monoclinic Ba$_5$LaPd$_4$ (space group C2/m, No. 12) by r2SCAN → elastic constant (C46) -1.0 GPa